First-principles data

Compound  Symmetry  Theory  Result
Rb2ZnH4  Pnma  DFT-r2SCAN  average Rb vibrational frequency ω_av 70 1/cm; average Zn vibrational frequency ω_av 128 1/cm; average H vibrational frequency ω_av 872 1/cm
Cu2O(SeO3)  P21/c  DFT-r2SCAN  average Cu vibrational frequency ω_av 205 1/cm; average Se vibrational frequency ω_av 258 1/cm; average O vibrational frequency ω_av 443 1/cm
Gd2GeCl2  P-3m1  r2SCAN+rVV10  phonon band centre 137 1/cm; Debye temp. (from avg. phonon frequency) 264 K; width of the widest forbidden frequency range between phonon bands 0 1/cm; zero-point energy (ZPE) 25.6 meV per atom; specific heat at constant volume at 298 K 0.262 kJ/(kg K)
MgTeO4  P21/c  DFT-r2SCAN  average Mg vibrational frequency ω_av 313 1/cm; average Te vibrational frequency ω_av 259 1/cm; average O vibrational frequency ω_av 479 1/cm
BaInP  Pnma  r2SCAN+rVV10  phonon band centre 134 1/cm; Debye temp. (from avg. phonon frequency) 257 K; width of the widest forbidden frequency range between phonon bands 41 1/cm; zero-point energy (ZPE) 24.9 meV per atom; specific heat at constant volume at 298 K 0.253 kJ/(kg K)
IrCuAl2  Cmme  DFT-r2SCAN  average Ir vibrational frequency ω_av 126 1/cm; average Cu vibrational frequency ω_av 164 1/cm; average Al vibrational frequency ω_av 314 1/cm
Cs2B12H12  Fm-3  DFT-r2SCAN  average Cs vibrational frequency ω_av 54 1/cm; average B vibrational frequency ω_av 719 1/cm; average H vibrational frequency ω_av 1372 1/cm
VSe5  Cmcm  r2SCAN+rVV10  average V vibrational frequency ω_av 259 1/cm; average Se vibrational frequency ω_av 142 1/cm